First-principles data

Task: estimate the r2SCAN shifted to the HSE06 gap result for trigonal Re2PuSr3N8 in P-3m1, No. 164.
Answer: computed onset energy in excess of the band gap Eg 0.09 eV, direct absorption edge (α = 10 μm⁻¹) 2.82 eV, absorption coefficient at 589 nm from direct transitions 0.00 per μm and theoretical maximum power conversion efficiency of a 0.5 μm thick solar cell from direct absorption 17.1 %

Q: What does r2SCAN+rVV10 give for non-crystalline Al0.58Si0.42Ox (remark: a learned potential made the glass)?
A: The minimum thermal conductivity at 300 K (Cahill-Pohl model) is 1.3 W/mK, the high-temperature minimum thermal conductivity (Cahill model) is 1.6 W/mK, the compressional wave velocity is 7.03 km s⁻¹ and the transverse sound velocity vt is 4.04 km s⁻¹.

Task: estimate the r2SCAN result for orthorhombic BiAl2Au10 in Fmmm, No. 69.
Answer: volume-specific absorption cross-section σ_abs/V of a small sphere in H₂O (400–700 nm) 19 μm²/μm³ and volume-specific absorption cross-section σ_abs/V of a small sphere in H₂O (700–1350 nm) 2.9 μm²/μm³

Task: estimate the r2SCAN result for orthorhombic ZnIr2B in Cmcm, No. 63.
Answer: ωp 5.55 eV, square root of the mean-square Fermi velocity 6.76 ×10⁵ m/s, λ × ρ0 11.1 ×10⁻¹⁶ Ω m², minimum plasma energy ħω_p 4.54 eV, largest principal plasma frequency 6.42 eV and best-axis ρλ 8.34 ×10⁻¹⁶ Ω m²

Task: estimate the r2SCAN result for the tetragonal BeCN2 (310) surface in I-42d, No. 122 (terminated by Be over N, from the bulk band edges).
Answer: E_vac − E_CBM 2.40 eV

Task: estimate the r2SCAN+rVV10 result for monoclinic C20H8Cl2N4O4 in P21/c, No. 14.
Answer: avg. Bader vol. (C) 8.9 Å^3, avg. Bader vol. (H) 5.4 Å^3, avg. Bader vol. (O) 17.6 Å^3, avg. Bader vol. (N) 13.6 Å^3 and avg. Bader vol. (Cl) 27.8 Å^3

Q: What does PBEsol give for orthorhombic Pb2Sb2O7 in Ima2, No. 46?
A: The bulk modulus is 120 GPa.

Task: estimate the r2SCAN+rVV10 result for monoclinic Ca6AsP2I3 in C2/m, No. 12.
Answer: bandgap pressure coefficient αP -77.0 meV/GPa, computed band gap volume deformation potential 2.85 eV, computed volume deformation potential of the minimum direct band gap 2.36 eV and bulk modulus (K) 37.0 GPa

Q: What does HSE06 give for Sr vacancy in SrLaGaO4 in I4mm (remark: further charges may be stable)?
A: The (+/0) thermodynamic transition level above the valence band edge is 1.13 eV, the (+/0) thermodynamic transition level below the conduction band edge is 3.65 eV, the (0/2−) thermodynamic transition level above the valence band edge is 1.34 eV and the (0/2−) thermodynamic transition level below the conduction band edge is 3.44 eV.

Task: estimate the SevenNet-l3i5 (machine-learned potential) result for monoclinic CdLiCsO2 in C2/m, No. 12.
Answer: heat of formation -1.31 eV atom⁻¹

Experiment gives Bi2SeTe2 (R-3m) a band gap of 0.3 eV.
Task: estimate the PBEsol+D3(BJ) result for monoclinic Bi2SeTe2 in C2/m, No. 12.
Answer: computed band gap 0.00 eV

Q: What does r2SCAN+rVV10 give for rhombohedral CdSrRb2I6 in R-3, No. 148?
A: The electric field gradient Vzz at Rb is 2.09 ×10²¹ V/m², the asymmetry parameter η of the Rb EFG tensor is 0.00, the magnitude of the Rb quadrupole coupling constant is 6.73 MHz, the highest pure quadrupole resonance frequency of rubidium is 3.37 MHz, the electric field gradient Vzz at Sr is 1.66 ×10²¹ V/m² and the asymmetry parameter η of the Sr EFG tensor is 0.00.

Q: What does r2SCAN+D3(BJ) give for orthorhombic Al3GaSbPAs2 in Imm2, No. 44 (Imm2 site ordering, fraction of unlike pairs = 50%)?
A: The computed band gap is 0.92 eV.

Q: What does r2SCAN+rVV10 give for monoclinic Ni2Ca3Ba in C2/m, No. 12?
A: The modulus of elasticity in shear is 11.6 GPa, the Young's modulus (Y) is 28.9 GPa, the transverse contraction ratio is 0.25, the calculated density is 3.29 g/cm³, the bulk modulus (K) is 18.2 GPa and the Ranganathan–Ostoja-Starzewski anisotropy index is 0.74.

Q: What does r2SCAN+rVV10 with HSE06 band edges give for Cl at the Se position in monoclinic CsTeSe3 in P21/c, No. 14 (4e site at (0.35, 0.01, 0.71), most favorable growth conditions for the defect) (remark: further charges may be stable)?
A: The formation energy with the Fermi level at midgap is 0.84 eV.

Q: What does r2SCAN give for cubic Ni16Mn6As7 in Fm-3m, No. 225?
A: The avg. Bader vol. (Mn) is 12.2 Å^3, the avg. Bader vol. (Ni) is 11.4 Å^3 and the avg. Bader vol. (As) is 14.6 Å^3.